DFT results

[r²SCAN+SOC] Al3BN3Sb (P3m1): volume of the conventional unit cell = 104.1 Å³, number of formula units Z = 1
[SG4] CaPd2 (Imma): unit cell volume (12 atoms) = 235.9 Å³, volume per atom = 19.65 Å³
[PBE] Nb2Se3S3 (Pm): cell volume V = 175.4 Å³, number of atoms in the cell = 8
[r2SCAN] Tm2FeCo2 (Immm): unit-cell volume (Z = 2) = 171.2 Å³
[PET-MAD-S 1.6+D3(BJ) (machine-learned potential)] Na2HF (P4/mmm): unit cell volume = 48.84 Å³, number of formula units Z = 1, volume per atom = 12.21 Å³
[LDA+U] TiZrO4 (P-4m2): unit-cell volume = 60.55 Å³, number of formula units Z = 1
[PBEsol] Cs4Pb3GeBr12 (Im-3m): unit-cell volume (Z = 2) = 1542 Å³
[r²SCAN+rVV10] tribarium diantimonide (Pnma): unit-cell volume (20 atoms) = 870.2 Å³
[r2SCAN] U2NSe2 (Pmmn): unit cell volume = 221.8 Å³, number of formula units Z = 2, volume per atom = 22.18 Å³
[BEEF-vdW] La3Zn2Si (Cmmm): cell volume = 318.7 Å³, number of atoms in the cell = 12, volume per atom = 26.56 Å³
[r2SCAN] Pb2Cd2STe3 (C2/m): volume of the conventional unit cell = 469.6 Å³, number of formula units Z = 2
[optB88-vdW] C2I4O2Pt2 (C2/c): cell volume (40 atoms) = 1155 Å³, volume per atom = 28.86 Å³